| Compound | Symmetry | Case | Functional | Remark | Result |
|---|---|---|---|---|---|
| Rb2CaMgBi2 | P-4m2, #115 | - | DD-RSH-CAM | - | computed E_gap 1.07 eV |
| ScIr2Sn2 | Pmmn, #59 | - | r2SCAN meta-GGA | - | elastic stiffness constant C44 60.4 GPa; elastic stiffness constant C55 75.9 GPa; elastic stiffness constant C66 74.5 GPa |
| R-3c Zr3O(10-11) on Pnma LaScO3(100) | - | - | r2SCAN+rVV10 | - | closest atomic contact across the interface 2.08 Å; interface dipole barrier 1.14 eV |
| scandium niobate (ScNbO4) | Pnc2, #30 | substitutional vanadium impurity at the Sc site, at the chemical potential limit most favorable to the defect | r2SCAN with HSE06 band edges | - | formation energy E_f of the defect with charge +2 for a Fermi level at the top of the valence band -5.23 eV; formation energy E_f of the defect with charge +1 for a Fermi level at the top of the valence band -2.85 eV; formation energy E_f of the defect with charge 0 for a Fermi level at the top of the valence band 0.11 eV; formation energy E_f of the defect with charge -1 for a Fermi level at the top of the valence band 4.17 eV |
| PdHfF6 | Fm-3m, #225 | - | r2SCAN meta-GGA | has imaginary modes | most negative phonon frequency -34 cm-1; phonon cutoff frequency 665 cm-1 |
| Ni2GaSeS2 | P1, #1 | - | r2SCAN meta-GGA | - | root mean square displacement (RMSD) of Ni along the crystallographic a axis at 298 K 0.108 Å; RMS atomic displacement (Ni, b axis, 298 K) 0.106 Å; rms thermal displacement of Ni atoms parallel to c at 298 K 0.109 Å; root mean square displacement (RMSD) of Ga along the crystallographic a axis at 298 K 0.097 Å; RMS atomic displacement (Ga, b axis, 298 K) 0.099 Å; rms thermal displacement of Ga atoms parallel to c at 298 K 0.102 Å |
| CuAgAu2 | P4/mmm | - | r2SCAN meta-GGA | - | Cu 3d contribution to N(EF) in states per eV per Cu atom 0.097; Ag 4d contribution to N(EF) in states per eV per Ag atom 0.039; Au 5d contribution to N(EF) in states per eV per Au atom 0.085 |
| Sr2Zn2Sb2O | P63/mmc, #194 | - | r2SCAN meta-GGA | - | one-dimensional rms displacement of Sr atoms at 298 K 0.106 Å; one-dimensional rms displacement of Zn atoms at 298 K 0.102 Å; one-dimensional rms displacement of Sb atoms at 298 K 0.094 Å; one-dimensional rms displacement of O atoms at 298 K 0.106 Å |
| Cu3SeAt | Cm | - | r2SCAN+rVV10 | - | cell volume per atom 20.9 A^3/atom |
| SrLaS2F | P4/nmm, #129 | - | r2SCAN meta-GGA | - | phonon free energy at 50 K 32 meV atom⁻¹; phonon free energy at 100 K 28 meV atom⁻¹; phonon free energy at 200 K 9 meV atom⁻¹; phonon free energy at 298 K -21 meV atom⁻¹; phonon free energy at 600 K -155 meV atom⁻¹; phonon free energy at 1000 K -391 meV atom⁻¹ |
| SrMn(SO4)2 | R-3, #148 | - | r2SCAN+U | - | depth of the other spin channel's band edge below the valence band maximum 1.33 eV; spin splitting between the conduction band edges 0.16 eV |
| orthorhombic silicon phosphide | - | for T = 300 K | r2SCAN+rVV10 | - | median group speed of heat-carrying modes in the direction of poorest heat conduction 1.7 km/s; median relaxation time τ of the heat carriers in the most thermally resistive direction 100 ps |
| NaTl3Te2 | C2/m, #12 | - | r2SCAN+rVV10 | - | average Bader volume per Na atom 10.7 Å³; average Bader volume per Tl atom 36.7 Å³; average Bader volume per Te atom 47.8 Å³ |
| Ce3Ga | Pm-3m | (100) surface, ending in half a plane of Ce over CeGa | r2SCAN meta-GGA | - | surface energy σ 1.15 J m⁻² |
| chalcopyrite lithium aluminum telluride | - | - | r2SCAN + SOC | - | valence-band ΔSO 0.83 eV; hole-band spin splitting 6 meV; valence-band spin-splitting coefficient α 0.21 eV Å; energy separation of the spin-split conduction bands 0.00 meV |
| a-Ge19S81 | - | - | a learned potential | - | ρ 2.249 g/cm^3; number density 34.052 atoms/nm³; average number of nearest neighbors per atom 2.386 |
| interface between Bi(0001) and B-type pentoxide-type Ta2O5(111) | - | - | r2SCAN+rVV10 | this method failed a lab check: a work of adhesion's change between two substrates | work of separation W_sep 0.33 J m⁻²; Wad (capped at 2γ_metal) 0.33 J m⁻² |
| SrIr2Si2 | P4/nmm, #129 | - | r2SCAN meta-GGA | - | computed Eg^SOC 0.00 eV |
| La8Bi4SbTe3 | R-3m | - | r2SCAN+rVV10 | - | La 5d contribution to N(EF) in states per eV per La atom 0.62; La 4f contribution to N(EF) in states per eV per La atom 0.11; Bi 6s contribution to N(EF) in states per eV per Bi atom 0.002; Bi 6p contribution to N(EF) in states per eV per Bi atom 0.092; Sb 5s contribution to N(EF) in states per eV per Sb atom 0.003; Sb 5p contribution to N(EF) in states per eV per Sb atom 0.082 |
| NiAuNO5 | P-1, #2 | - | r2SCAN+rVV10 | the magnetic order is undecided | net spin moment 0.16 μ_B/atom |
| body-centered tetragonal In(001)/orthorhombic KAs(001) interface | - | - | r2SCAN+rVV10 | - | closest atomic contact across the interface 3.02 Å; interface dipole barrier 2.29 eV |
| Ca4HfN4 | P-1, #2 | - | r2SCAN meta-GGA | - | cell volume per atom 16.8 A^3/atom |
| SrP | C2/m, #12 | - | r2SCAN meta-GGA | - | density of states within about 0.2 eV of the Fermi energy 0.052 states/eV per atom |
| Tl2MnFeCl6 | C2/m, #12 | - | r2SCAN+U+rVV10 | - | cell volume per atom 24.2 A^3/atom |
| RuRhPt2 | I-4m2 | 99Ru Mössbauer spectrum | r2SCAN meta-GGA | - | δ(Ru) relative to metallic Ru -0.30 mm/s; Mössbauer quadrupole coupling of ruthenium 0.06 mm/s; Vzz at the Ru nucleus 0.84 ×10²¹ V/m²; quadrupole asymmetry parameter for ruthenium 0.00 |
| Y4CoGa | C2/c | - | r2SCAN meta-GGA | - | elastic stiffness constant C11 102 GPa; elastic stiffness constant C12 21.2 GPa; elastic stiffness constant C13 18.1 GPa; elastic stiffness constant C22 91.4 GPa; elastic stiffness constant C23 32.9 GPa; elastic stiffness constant C33 103 GPa |
| TaCoNiIr | Pmmm, #47 | - | r2SCAN meta-GGA | - | net spin moment 0.22 μ_B/atom |
| Zr3Co3Ga | Cmcm, #63 | - | r2SCAN meta-GGA | - | elastic stiffness constant C44 54.2 GPa; elastic stiffness constant C55 47.4 GPa; elastic stiffness constant C66 57.2 GPa |
| RbLiCd3O4 | Cm | - | r2SCAN meta-GGA | - | r²SCAN bandgap excluding SOC 1.21 eV |
| CsKHfO3 | Cmcm | - | r2SCAN shifted to the HSE06 gap | - | static index of refraction (electronic only) 1.76; high-frequency relative permittivity 3.11; n at 589 nm 1.79; optical birefringence (λ → ∞) 0.059; optical birefringence at 589 nm 0.063; Abbe number Vd 44 |
| stannite-type CZGS | - | substitutional Mn impurity at the Zn site, at the chemical potential limit most favorable to the defect | r2SCAN with HSE06 band edges | - | formation energy E_f of the defect with charge -1 for a Fermi level at the top of the valence band 1.92 eV |
| SCBO (SrCu2(BO3)2) | I-42m, #121 | - | r2SCAN meta-GGA | - | magnitude of e²qQ/h at the Cu site 31.7 MHz; highest-frequency Cu NQR line 16.0 MHz; Vzz at the B nucleus 2.59 ×10²¹ V/m²; quadrupole asymmetry parameter for boron 0.03; magnitude of e²qQ/h at the B site 2.54 MHz; highest-frequency B NQR line 1.27 MHz |